Task: estimate the r2SCAN result for Y2GeTe [No. 166].
Answer: conventional cell volume (hexagonal axes) 333.6 Å³ and number of formula units Z 3

Q: What does r2SCAN give for SnPt2Th [No. 194]?
A: The unit-cell volume is 173.0 Å³, the number of atoms in the cell is 8 and the volume per atom is 21.63 Å³.

Q: What does r2SCAN give for V2CN [No. 166]?
A: The cell volume (hexagonal axes) is 106.2 Å³ and the number of formula units Z is 3.

Task: estimate the LDA result for rocksalt ScP.
Answer: conventional cell volume 140.7 Å³, number of formula units Z 4 and volume per atom 17.58 Å³

Q: What does r2SCAN+rVV10 give for Sn5S6 [C2/m]?
A: The volume of the unit cell is 534.6 Å³ and the number of atoms in the cell is 22.

Task: estimate the r2SCAN result for Al.
Answer: unit cell volume 63.40 Å³ and number of atoms in the cell 4

Q: What does r2SCAN+rVV10 give for Sr2ZnSbP [Cmc21]?
A: The unit cell volume (20 atoms) is 575.2 Å³.

Q: What does PBEsol give for AgNiSi4 [No. 123]?
A: The conventional cell volume is 92.23 Å³ and the number of atoms in the cell is 6.

Task: estimate the r2SCAN+rVV10 result for Ba2RhAgN [P4/mmm].
Answer: unit cell volume (5 atoms) 124.1 Å³

Task: estimate the r2SCAN+rVV10 result for ZrF4 [No. 139].
Answer: conventional cell volume (10 atoms) 131.7 Å³

Q: What does PBEsol give for Sn2AgSb [No. 166]?
A: The cell volume (hexagonal axes) is 304.0 Å³, the number of formula units Z is 3 and the volume per atom is 25.34 Å³.

Q: What does MS2 give for PbSnSr2H12 [No. 148]?
A: The unit cell volume (hexagonal axes, Z = 3) is 553.4 Å³.

Task: estimate the r2SCAN+rVV10 result for Hf2Ge3Te [No. 63].
Answer: unit-cell volume (Z = 4) 485.5 Å³

Task: estimate the SOGGA result for AlNbTa [No. 107].
Answer: conventional cell volume (Z = 2) 101.6 Å³ and volume per atom 16.94 Å³

Task: estimate the PBEsol result for Mo4S7Te [No. 160].
Answer: unit cell volume (hexagonal axes) 665.4 Å³ and number of formula units Z 3

Q: What does r2SCAN+rVV10 give for CdP2 [P41212]?
A: The conventional cell volume is 553.7 Å³ and the number of atoms in the cell is 24.

Q: What does PBEsol give for In2NiLu [No. 63]?
A: The unit cell volume is 311.3 Å³, the number of atoms in the cell is 16 and the volume per atom is 19.45 Å³.

Task: estimate the r2SCAN result for Ti4Cr4N7 [No. 123].
Answer: cell volume (Z = 1) 146.1 Å³

Task: estimate the PBEsol result for NiPr [No. 63].
Answer: volume of the unit cell 170.2 Å³ and number of formula units Z 4

Q: What does HSE06 give for Al2In4AsSb5 [No. 156]?
A: The conventional cell volume is 383.6 Å³, the number of atoms in the cell is 12 and the volume per atom is 31.96 Å³.

Task: estimate the LDA result for AlGa2In3P6 [No. 8].
Answer: unit cell volume 533.7 Å³ and number of atoms in the cell 24

Task: estimate the PBEsol result for Tl2O [R-3m].
Answer: conventional cell volume (hexagonal axes) 403.0 Å³ and number of atoms in the cell 18

Task: estimate the WC result for BiFe2KAs [No. 107].
Answer: unit cell volume 212.8 Å³ and number of formula units Z 2

Q: What does HSE06 give for InAg5 [No. 123]?
A: The cell volume V (6 atoms) is 111.4 Å³.

Task: estimate the r2SCANh result for NbSmO4 [No. 15].
Answer: volume of the unit cell 308.6 Å³ and number of formula units Z 4

Q: What does MACE-MPA-0 (machine-learned potential) give for MgPd5 [No. 189]?
A: The unit cell volume (Z = 1) is 94.97 Å³ and the volume per atom is 15.83 Å³.

Q: What does r2SCAN give for HgAg2PtTh2 [No. 187]?
A: The cell volume (Z = 1) is 138.0 Å³.

Task: estimate the LDA result for Y2TeS [R3m].
Answer: volume of the conventional unit cell (hexagonal axes) 279.8 Å³, number of atoms in the cell 12 and volume per atom 23.31 Å³

Task: estimate the PBEsol result for PtLaP [No. 194].
Answer: cell volume V (Z = 2) 123.4 Å³ and volume per atom 20.57 Å³

Q: What does PBE give for Ga2TlLa3Mg3 [No. 174]?
A: The volume of the unit cell (Z = 1) is 242.0 Å³.

Q: What does r2SCANh give for W7Sr24SeO48 [No. 2]?
A: The volume of the unit cell is 1126 Å³ and the number of formula units Z is 1.

Q: What does r2SCAN give for CsZnTl4 [Cmcm]?
A: The unit cell volume (Z = 4) is 761.8 Å³.